DFT results

According to r²SCAN, LiDy2NbO6 (space group R3) (remark: 4f levels left out) has a calculated VBM–CBM gap of 4.38 eV.
According to r²SCAN, NbFe (space group R-3m) has a K0 of 177 GPa.
According to r²SCAN, HfVRh4Zn2 (space group P4/mmm) has a logarithmic volume derivative of the magnetic moment of 2.24.
At the GGA-PBEsol level, Zr2Nb4Mn7(01-12) surface (space group R-3m) (spin polarization neglected) shows a work function φ of 4.13 eV.
At the r²SCAN level, BaAgSn3(001) surface (space group I4mm) (terminated by a half-occupied layer of Ba, with Ag beneath) shows a work function φ of 1.55 eV.
At the DFT-LDA level, Bi incorporated on the S sublattice (BiS) (site 2 of 2) in Ga3Se2S (space group P3m1) (substituted fraction x = 1/6) (remark: doubtful) shows a net spin magnetization integrated over the cell of 0.192 Bohr magnetons and a maximum spin magnetic moment on a single atom of 0.053 Bohr magnetons.
According to r²SCAN + spin-orbit coupling, aluminum monotelluride (AlTe) (space group P63/mmc) (remark: The undoped crystal's own electrons and holes change the coefficient by 10 μV/K or more up to 10¹⁸ per cm³ at 900 K, and the second set's often at heavier doping and lower temperature too. Those values hang on the gap, and on giving electrons and holes the same relaxation time. r2SCAN usually makes a gap too narrow. HSE06 gives these bands a gap of 1.38 eV) has an undoped Seebeck coefficient α at 600 K (scattering rate ∝ DOS) of 542 μV K⁻¹ and an undoped Seebeck coefficient α at 900 K (scattering rate ∝ DOS) of 371 μV K⁻¹.
At the HSE level, the (100) surface of Ba2VO(PO4)2 (space group C2/c) (ending in O over O and Ba, from the bulk band edges) shows a valence band maximum below the vacuum level of 6.13 eV.
According to r²SCAN, LaHf2Ni9 (space group R-3m) has a number of electrons in occupied 5d states per La atom of 2.7, a centroid of the occupied La 5d PDOS (EF = 0) of -2.85 eV, a number of electrons in occupied 4f states per La atom of 0.3, a centroid of the occupied La 4f PDOS (EF = 0) of -1.82 eV, a number of electrons in occupied 5d states per Hf atom of 3.1 and a centroid of the occupied Hf 5d PDOS (EF = 0) of -2.92 eV.
At the GGA-PBEsol level, Tl2TiF6 (space group P-3m1) shows a V/N of 16.0 Å3/atom.
According to r²SCAN, Tb4Ni13C4 (space group Cmmm) has an interband contribution to ε2 at 0.5 eV of 74, an interband contribution to ε2 at 0.75 eV of 47, an interband contribution to ε2 at 1 eV of 33, an interband contribution to ε2 at 1.25 eV of 27, an interband contribution to ε2 at 1.5 eV of 23 and an interband contribution to ε2 at 2 eV of 19.
According to r²SCAN with HSE06 band edges, B incorporated on the Ge sublattice (BGe) in Ge5Si11 (space group Cm) (site 2a: 0.53 0 0.61) has a (0/−) level relative to the valence band maximum of 0.02 eV and a (0/−) level's depth below the conduction band minimum of 1.03 eV.
At the r²SCAN level, TiMoGaC (space group P63mc) shows an EFG Vzz (C) of -0.16 ×10²¹ V/m² and a C quadrupolar asymmetry parameter ηQ of 0.00.
According to GGA-PBEsol, Ti4BiN2S (space group P-6m2) has a K0 of 158 GPa.
According to r²SCAN, La2Pd2GeAs (space group P-6m2) has a bare intraband plasma frequency ħω_p of 3.06 eV, a minimum unscreened plasma energy over polarizations of 1.28 eV, an energy of the lowest-lying plasmon of 13.31 eV, an opaque-surface solar absorptance α_sol of 52 %, a visible light transmittance of a 10 nm film of 43 % and a hyperbolic bandwidth of 0.12 eV.
According to r²SCAN+U+rVV10 shifted to the HSE06 gap, Ni2MnCl6 (space group C2/m) has a refractive index at 589 nm in a direction 29° from the a axis of 1.87, a 589 nm refractive index for polarization 44° off the c-axis of 1.94 and a real part of the refractive index for E ∥ b at 589 nm of 1.94.
At the HSE level, La4RhIn(001) surface (space group C2/c) (thickness t = 5.6 Å) shows a DOS within ~0.2 eV of EF of 0.849 states/eV per atom.
According to r²SCAN, NiSiTe (space group Pca21) has a (ρλ)_max (worst transport axis) of 97.3 ×10⁻¹⁶ Ω m².
At the r²SCAN+rVV10 level, the dinickel boride (101) [I4/mcm]/molybdenum diphosphide (010) [Cmc21] interface shows an interface separation energy of 2.91 J m⁻², a shortest nearest-neighbour distance across the interface of 2.06 Å and a ΔΦ (film relative to the substrate) of 0.0772 eV.
At the r²SCAN level, Nb2Se2S (space group P21/m) shows a number of electrons in occupied 4d states per Nb atom of 4.2, a centroid of the occupied Nb 4d PDOS (EF = 0) of -2.95 eV, a number of electrons in occupied 4p states per Se atom of 4.4, a centroid of the occupied Se 4p PDOS (EF = 0) of -3.77 eV, a number of electrons in occupied 3p states per S atom of 4.4 and a centroid of the occupied S 3p PDOS (EF = 0) of -4.42 eV.
At the r²SCAN level, CoNi2 (space group C2/c) shows an EFG Vzz (Co) of 2.77 ×10²¹ V/m², a Co quadrupolar asymmetry parameter ηQ of 0.01, an absolute value of eQV_zz/h at the cobalt nucleus of 28.1 MHz and a highest NQR transition frequency for Co of 6.03 MHz.
At the r²SCAN level, Ba2Gd5Sb5Te2(001) surface (space group I4/mmm) shows an E_surf of 0.22 J m⁻².
At the HSE12 level, a neutral Ti-site vacancy (VTi) (next to 3 C and 3 N) in HfTi3C2N2 (space group R-3m) (32 atoms per supercell) shows a DOS within ~0.4 eV of EF of 0.177 states/eV per atom.
At the r²SCAN level, MgNb2S4 (space group Pnnm) (300 K) shows a frequency below which phonons contribute 50% of κL of 96 cm-1 and a frequency below which phonons contribute 90% of κL of 161 cm-1.